{"formula": "ZrNbB₂", "sg": "#38", "xc": "r2SCAN", "cell volume (Z = 2) [Å³]": 99.64}
{"formula": "GaInPAs", "sg": "#6", "xc": "PET-OMAD-S (machine-learned potential)", "cell volume (8 atoms) [Å³]": 191.7, "volume per atom [Å³]": 23.96}
{"formula": "Au₆Cs₂Se₃S", "sg": "#8", "xc": "PET-MAD-S 1.6 (machine-learned potential)", "cell volume [Å³]": 729.8, "number of formula units Z": 2}
{"formula": "CaNi3Al2", "sg": "P6/mmm", "xc": "r²SCAN+rVV10", "cell volume [Å³]": 88.55, "number of formula units Z": 1, "volume per atom [Å³]": 14.76}
{"formula": "Hg₂Li₂Te₃", "sg": "#166", "xc": "optB86b-vdW", "cell volume (hexagonal axes) [Å³]": 640.9, "number of atoms in the cell": 21, "volume per atom [Å³]": 30.52}
{"formula": "RaSnS2", "sg": "C2/m", "xc": "r²SCAN+rVV10", "cell volume (16 atoms) [Å³]": 498.2, "volume per atom [Å³]": 31.14}
{"formula": "NaLiTe", "sg": "Pnma", "xc": "PET-OMat-S (machine-learned potential)", "cell volume (Z = 4) [Å³]": 297.2, "volume per atom [Å³]": 24.76}
{"formula": "scheelite-type MoCaO₄", "xc": "LDA", "cell volume [Å³]": 291.8, "number of formula units Z": 4}
{"formula": "PuNa₃O₄", "sg": "#69", "xc": "PBE0", "cell volume (Z = 8) [Å³]": 841.9}
{"formula": "AuTlI₆", "sg": "#12", "xc": "r2SCAN", "cell volume (16 atoms) [Å³]": 680.8}
{"formula": "Ta₂HfSi₆", "sg": "#21", "xc": "PBEsol", "cell volume [Å³]": 266.5, "number of formula units Z": 2}
{"formula": "C₂₄H₂₀I₂N₄O₁₀", "sg": "#2", "xc": "r²SCAN+rVV10", "cell volume [Å³]": 620.4, "number of atoms in the cell": 60}
{"formula": "Sc2InAlN4", "sg": "P4mm", "xc": "PBEsol", "cell volume [Å³]": 87.38, "number of formula units Z": 1}
{"formula": "MgPdF6", "sg": "R-3", "xc": "r²SCAN+rVV10", "cell volume (hexagonal axes) [Å³]": 278.4, "number of atoms in the cell": 24}
{"formula": "AuPd₂Ca₃", "sg": "#65", "xc": "r2SCAN", "cell volume [Å³]": 266.5, "number of atoms in the cell": 12}
{"formula": "PtMo₂As", "sg": "#12", "xc": "r2SCAN", "cell volume [Å³]": 494.4, "number of formula units Z": 8}
{"formula": "HoOH", "sg": "#216", "xc": "SOGGA11", "remark": "doubtful: the cell isn't fully relaxed", "cell volume (12 atoms) [Å³]": 147.0}
{"formula": "MoNbW₈", "sg": "#2", "xc": "HSE12s+SOC", "cell volume (10 atoms) [Å³]": 159.4, "volume per atom [Å³]": 15.94}
{"formula": "Rh₂MgLi₄Ge", "sg": "#115", "xc": "r2SCAN", "cell volume (Z = 1) [Å³]": 111.4}
{"formula": "CrCo₂Cl₆", "sg": "#12", "xc": "r²SCAN+U+rVV10", "cell volume (18 atoms) [Å³]": 385.0}
{"formula": "cubic double perovskite AlSr₂SbO₆", "xc": "PBEsol", "cell volume (Z = 4) [Å³]": 470.0, "volume per atom [Å³]": 11.75}
{"formula": "In₄PAs₂Sb", "sg": "#160", "xc": "PET-OMAD-S (machine-learned potential)", "cell volume (hexagonal axes, 24 atoms) [Å³]": 695.9}
{"formula": "TcMnO₅", "sg": "#82", "xc": "r2SCAN", "cell volume [Å³]": 726.9, "number of formula units Z": 8}
{"formula": "PtNi", "sg": "#164", "xc": "SevenNet-l3i5 (machine-learned potential)", "cell volume (Z = 2) [Å³]": 56.99, "volume per atom [Å³]": 14.25}